Calculated properties

Ti5ON4 in I4/m by r²SCAN => density 5.41 g/cm³, energy above competing phases 15 meV/atom, cohesive energy 6.64 eV/atom, states at Fermi level 0.37 per eV per atom
tetragonal Mo2IrO6 in P4_2/mnm, no. 136 by r²SCAN => density 8.09 g/cm³, energy above competing phases 140 meV/atom, cohesive energy 5.64 eV/atom, states at Fermi level 0.22 per eV per atom
CoAl7Si8O28 in P1 by r²SCAN => density 3.27 g/cm³, energy above competing phases 25 meV/atom, cohesive energy 6.35 eV/atom
CoSbO3 in R-3 by r2SCAN+U+rVV10 => density 5.81 g/cm³, energy above competing phases 48 meV/atom
amorphous Al56Si44 oxynitride with 29% N by r2SCAN+rVV10 (remark: a learned potential made the glass) => density 2.95 g/cm³
orthorhombic BeSiN2 in Pmc2_1, no. 26 by r²SCAN => density 3.26 g/cm³, energy above competing phases -139 meV/atom, cohesive energy 5.91 eV/atom; vs expt.: BeSiN2 (wurtzite, P63mc): density = 3.24 g/cm³ (calculated from lattice parameters, X-ray)
melt-quenched amorphous Sc2O3-doped TiO2 (24.2 mol% Sc2O3) by r2SCAN+rVV10 (remark: a learned potential made the glass) => density 3.953 g/cm³, Young's modulus 133.064 GPa, mean coordination of the cations 5.921, mean bond length 2.018 Å, formation energy -3.502 eV/atom
orthorhombic CrSc3C4 in Immm, no. 71 by r2SCAN+rVV10 => density 4.25 g/cm³, energy above competing phases -35 meV/atom, cohesive energy 6.48 eV/atom, states at Fermi level 0.07 per eV per atom
hexagonal Be4MoC3 in P6_3/mmc, no. 194 by r²SCAN => density 4.62 g/cm³, energy above competing phases 3 meV/atom, cohesive energy 5.72 eV/atom
orthorhombic PtZn2O4 in Imma, no. 74 by r²SCAN => density 8.28 g/cm³, cohesive energy 4.07 eV/atom
MgSc6VN8 in Fm-3m by r²SCAN => density 4.35 g/cm³, energy above competing phases 51 meV/atom, cohesive energy 6.19 eV/atom, states at Fermi level 0.15 per eV per atom
melt-quenched amorphous Te54.8Sb20Ge17S8.2 by a learned potential => density 5.454 g/cm³, number density 30.061 atoms/nm³, mean coordination 2.872
rhombohedral Co7La2 by r²SCAN => density 8.25 g/cm³
La2Lu2Ge2O in I4/mmm by PBEsol => density 8.280 g/cm³, mean distance to the nearest neighbour 2.611 Å, lattice constant a 4.445 Å, lattice constant c 16.02 Å, mean distance from the Lu site to its 2 nearest neighbours 2.222 Å
tetragonal MoNiCa2O6 in P4/mmm, no. 123 by r2SCAN+U => density 4.67 g/cm³, energy above competing phases 173 meV/atom, states at Fermi level 0.07 per eV per atom
hexagonal Al2Ru in P6_3/mmc, no. 194 by HSE06+D3 => density 5.61 g/cm³, energy above competing phases 652 meV/atom; vs expt.: Al2Ru (Fddd): density = 6.206 g/cm³ (X-ray)
cubic ZnPb3O4 in P-43n, no. 218 by r²SCAN => density 9.25 g/cm³, energy above competing phases 305 meV/atom, states at Fermi level 0.04 per eV per atom
monoclinic ScSi2O6 in P2/c, no. 13 by r²SCAN => density 2.75 g/cm³, energy above competing phases 82 meV/atom, cohesive energy 6.41 eV/atom
Zn4SeS3 in P-43m by r²SCAN => density 4.46 g/cm³, energy above competing phases 8 meV/atom, cohesive energy 3.09 eV/atom
half-Heusler AuLiSb by r²SCAN => density 8.34 g/cm³, energy above competing phases 158 meV/atom, cohesive energy 2.84 eV/atom, states at Fermi level 0.40 per eV per atom
chalcopyrite SnMgP2 by r²SCAN => density 3.40 g/cm³, energy above competing phases -10 meV/atom, cohesive energy 3.35 eV/atom
hexagonal Ti3Si in P6_3/mmc, no. 194 by r²SCAN => density 4.61 g/cm³, energy above competing phases 59 meV/atom, cohesive energy 5.14 eV/atom, states at Fermi level 0.82 per eV per atom
rhombohedral Ca2PF in R-3m, no. 166 by r²SCAN => density 2.59 g/cm³, energy above competing phases 214 meV/atom, cohesive energy 4.33 eV/atom
tetragonal gamma-AlLiO2 by r²SCAN => density 2.63 g/cm³, energy above competing phases 11 meV/atom, cohesive energy 5.67 eV/atom; vs expt.: density = 2.55 g/cm³ (γ)